Computed values

ordered PbS0.5Te0.5 (C2/m) / PBEsol (remark: doubtful: it relaxed to a cell whose proportions differ from the given one's by over 8%) / volume of the unit cell (16 atoms) 468.4 Å³
Ti7GaN2 (Fm-3m) / AM05 / cell volume 549.5 Å³ / number of atoms in the cell 40
Ca2Pd3Al4Si (P-4m2) / r²SCAN / volume of the conventional unit cell (Z = 1) 187.4 Å³
ordered Sn0.125Ge0.875 (P-43m) / MACE-MPA-0 (machine-learned potential) / unit-cell volume 197.5 Å³ / number of atoms in the cell 8
Au3Y (Pmmn) / B3LYP / unit cell volume (Z = 2) 169.8 Å³
Hg3Se4Zn (R3m) / r²SCAN / cell volume (hexagonal axes) 666.4 Å³ / number of formula units Z 3
CsLa2CuTeSe3 (Cmcm) / r2SCAN+rVV10 / unit-cell volume (Z = 4) 1009 Å³
As2PbPd2 (P4/nmm) / PBE / unit-cell volume (Z = 2) 203.7 Å³
As3GaIn3Sb (P3m1) / MS-B86bl / unit cell volume (8 atoms) 233.9 Å³
C6Hf2Mo3V (P3m1) / HSE06 / cell volume V (Z = 1) 126.8 Å³
LuNbO4 (C2/m) / MACE-MPA-0 (machine-learned potential) / cell volume (Z = 4) 366.3 Å³
Al3Se2 (R-3m) / MACE-MPA-0 (machine-learned potential) / unit cell volume (hexagonal axes) 298.9 Å³ / number of formula units Z 3
CsLiO4Se (F-43m) / WC / volume of the unit cell (28 atoms) 555.7 Å³
Ti2PtPdGa2 (P-6m2) / r²SCAN / conventional cell volume 90.97 Å³ / number of atoms in the cell 6
BaCl2 (P-3m1) / PBE+D3(BJ) / unit cell volume 105.2 Å³ / number of atoms in the cell 3 / volume per atom 35.06 Å³
FOSc (Pmmn) / rev-vdW-DF2 / unit cell volume (6 atoms) 70.95 Å³
CsI3Pb (P4/mbm) / PET-MAD-S 1.6 (machine-learned potential) / unit cell volume (10 atoms) 492.2 Å³
TbB2 (P6/mmm) / MACE-MPA-0 (machine-learned potential) / conventional cell volume 36.17 Å³ / number of formula units Z 1
CaHgZnS3 (P3m1) / PET-OMAD-S+D3(BJ) (machine-learned potential) / unit cell volume (6 atoms) 142.8 Å³
GeO6Pb2Ti (Fm-3m) / HSE06 / cell volume V (40 atoms) 465.6 Å³
Cu2GaRhSc4 (R-3m) / PET-OMat-S (machine-learned potential) / conventional cell volume (hexagonal axes, Z = 3) 422.6 Å³
ordered Sn0.125Ge0.75Si0.125 (P3m1) / PBEsol / unit cell volume 190.7 Å³ / number of atoms in the cell 8 / volume per atom 23.83 Å³
sillenite-type Bi12GeO20 / HSEsol / unit cell volume (66 atoms) 1022 Å³
Ca4FO12P3Sr (P63) / r²SCAN / unit cell volume (Z = 2) 534.7 Å³